When Fe4NaN4 [P-3m1, No. 164] is calculated with r2SCAN+DMFT at 600 K with a fixed double counting, the percentage of magnetic-ion-derived states at the poorer edge of the DMFT gap Eg, reported as 0 if Eg is zero or set by a wide band is 0.00 %.
We ran hybrid DFT (HSE06) on RuLiCs2H6 [P-3m1, No. 164] and found that its largest sphere-integrated Ru moment magnitude is 0.52 Bohr magnetons.
We ran DFT (r2SCAN) on AuIr2Y3 [P4/mmm, No. 123] and found that its Y 4d orbital occupancy per atom is 2.1, its Y 4d-band center vs. EF (occupied states) is -2.85 eV, its Ir 5d orbital occupancy per atom is 8.1, its Ir 5d-band center vs. EF (occupied states) is -2.63 eV, its Au 5d orbital occupancy per atom is 9.6 and its Au 5d-band center vs. EF (occupied states) is -5.06 eV.
We ran r2SCAN+rVV10 on melt-quenched amorphous 66.7SiO2–20B2O3–13.3K2O (mol%) (remark: a learned potential made the glass) and found that its Cahill-Pohl lower limit to the thermal conductivity at 300 K is 0.83 W/(m K), its high-temperature limit of the Cahill-Pohl minimum thermal conductivity is 0.91 W/(m K), its compressional wave velocity is 4.47 km s⁻¹ and its S-wave velocity is 2.65 km s⁻¹.
We ran r2SCAN+rVV10 on CaZnSb2 [Pnma] and found that its plasma frequency is 1.17 eV, its square root of the mean-square Fermi velocity is 4.33 ×10⁵ m/s, its ρλ is 179 ×10⁻¹⁶ Ω m², its minimum unscreened plasma frequency is 0.73 eV, its ħω_p (max) is 1.53 eV and its ρλ product along the best axis is 119 ×10⁻¹⁶ Ω m².
We ran r2SCAN with HSE06 band edges on Zn on the Cu site in GaMg2CuSe4 [I-42m, No. 121] (in the growth limit that most favours this defect) (remark: further charges may be stable) and found that its defect formation energy at the valence band maximum (q = +1) is -0.97 eV and its defect formation energy at the valence band maximum (q = -1) is 3.81 eV.
We ran DFT (r2SCAN) on AuRbH2S2 [Pm, No. 6] (remark: doubtful) and found that its directionally averaged hole effective mass (harmonic mean) is 1.901 m0.
We ran r2SCAN+rVV10 on the (001) surface of InAsS3 [Pnma] (ending in S over As) and found that its outward displacement of the outermost S atoms relative to the slab centre is 0.06 Å.